Simulation summary

ErNiC2 (space group Amm2) was studied in HSE06 hybrid DFT (remark: other calculations of this phase find no net moment), where its total spin moment equals 3.05 μB/formula unit.
Eu2GeN2O2 (space group P-3m1) was studied in DFT (PBEsol) (remark: another spin order may be lower), where its total spin moment per formula unit equals 12.00 μB.
Within r2SCAN meta-GGA, BaVO3 (space group P63/mmc) is found to have a magnetic moment of 1.0 μB per formula unit.
MgMoF6 (space group R-3) was studied in PBEsol+SOC, where its total magnetic moment per formula unit equals 1.99 μB.
Within DFT (PBE), Sc2Al3Si2 (space group C2/m) is found to have a magnetic moment of 0.00 μB per formula unit.
WSe11F72 (space group P-3) was studied in optB86b-vdW, where its total magnetization equals 0.00 μB per formula unit.
CaNiPd6 (space group Fm-3m) was studied in r2SCAN meta-GGA, where its total spin moment equals 0.00 μB/formula unit.
Within r2SCAN+rVV10, CsCuZrTe3 (space group Cmcm) is found to have a net moment m per formula unit of 0.00 μ_B.
Within vdW-DF-cx, MnFe7N2 (space group P4/mmm) (remark: another spin order may be lower) is found to have a net moment m per formula unit of 20.05 μ_B.
Within r2SCAN meta-GGA, Li3NdBi2 (space group P-3m1) (remark: 4f moments left out) is found to have a net moment of 0.00 μB/formula unit.
Within DFT (PBEsol), TaCrN2 (space group P3m1) (remark: another spin order may be lower) is found to have a total magnetization of 1.30 μB per formula unit.
Within r2SCAN+rVV10, CuSiB6 (space group C2/m) is found to have a total magnetic moment of 0.00 μB per formula unit.